First-principles data

With PBE+D3, we obtain for tetragonal PbBi in P4/mmm a volume of the unit cell of 63.92 Å³ and a number of formula units Z of 1.
With r²SCAN+rVV10, we obtain for monoclinic Na₃SbO₄ in P2/c a volume of the unit cell (16 atoms) of 191.4 Å³.
With DFT-r2SCAN, we obtain for hexagonal MnNi₅ in P6̄2m a volume of the unit cell of 65.90 Å³ and a number of formula units Z of 1.
Calculations on orthorhombic SrAg₂SiTe₄ in I222 with r²SCAN+rVV10 yield a volume of the unit cell of 481.3 Å³ and a number of atoms in the cell of 16.
With DFT-PBEsol, we obtain for trigonal SnZr₃CGe₃ in P3m1 a volume of the unit cell of 162.2 Å³ and a number of atoms in the cell of 8.
Calculations on tetragonal TlSbTe₂ in P4/mmm with DFT-PBE yield a volume of the unit cell (4 atoms) of 124.7 Å³.
Calculations on CuAu-ordered CuGaS₂ in P4̄m2 with PET-OMat-S (machine-learned potential) yield a volume of the unit cell (Z = 1) of 76.37 Å³.
With MACE-MPA-0 (machine-learned potential), we obtain for rhombohedral Co₄Ga₃Sn in R3̄m a volume of the unit cell (hexagonal axes, 24 atoms) of 306.6 Å³.
With r²SCAN+rVV10, we obtain for trigonal RbYHgCl₆ in P3̄1c a volume of the unit cell of 573.8 Å³ and a number of formula units Z of 2.
With r²SCAN+rVV10, we obtain for orthorhombic Be₄Si₂O₇(OH)₂·H₂O in Imm2 a volume of the unit cell of 332.8 Å³ and a number of formula units Z of 2.
Calculations on cubic ScMnNiPt in F4̄3m with DFT (LDA) yield a volume of the unit cell of 228.3 Å³ and a number of formula units Z of 4.
With PET-OMat-S (machine-learned potential), we obtain for monoclinic Ge₂STe in Cm a volume of the unit cell of 199.9 Å³ and a number of atoms in the cell of 8.
Calculations on tetragonal LaCuAl₆ in P4/mmm with DFT-r2SCAN yield a volume of the unit cell of 153.5 Å³, a number of formula units Z of 1 and a volume per atom of 19.19 Å³.
With PET-OMat-S (machine-learned potential), we obtain for NbBGe2 in R3m a volume of the unit cell (hexagonal axes) of 186.8 Å³ and a number of formula units Z of 3.
With PET-OMat-S (machine-learned potential), we obtain for orthorhombic Ti₃Ru₂NiGa₂Al in Amm2 a volume of the unit cell (Z = 2) of 266.8 Å³.
Calculations on tetragonal MgPb₃S₂SeTe in I4mm with DFT-PBEsol yield a volume of the unit cell (Z = 4) of 869.9 Å³.
Calculations on tetragonal BaPtSn₃ in I4mm with DFT-PBEsol yield a volume of the unit cell of 264.2 Å³ and a number of formula units Z of 2.
Calculations on tetragonal Tm₄As₃Se in I4/mmm with DFT-r2SCAN yield a volume of the unit cell (16 atoms) of 369.9 Å³.
Calculations on monoclinic Rh₃SiB in P2₁/m with DFT-r2SCAN yield a volume of the unit cell of 120.2 Å³ and a number of atoms in the cell of 10.
Calculations on tetragonal Zr₉Ta₃Pd₃₂Al₁₄ in P4mm with DFT-r2SCAN yield a volume of the unit cell (Z = 1) of 921.6 Å³.
With DFT-PBEsol, we obtain for perovskite LuGaO₃ in Pnma a volume of the unit cell (Z = 4) of 213.8 Å³.
Calculations on Ba2GeSiN4 in I-4 with DFT-PBEsol yield a volume of the unit cell (16 atoms) of 239.2 Å³.
With DFT-r2SCAN, we obtain for monoclinic MgZn₅SSe₅ in Pm a volume of the unit cell of 272.6 Å³ and a number of formula units Z of 1.
Calculations on monoclinic Co₅In₁₁ in P2/m with DFT-r2SCAN yield a volume of the unit cell (16 atoms) of 318.6 Å³ and a volume per atom of 19.91 Å³.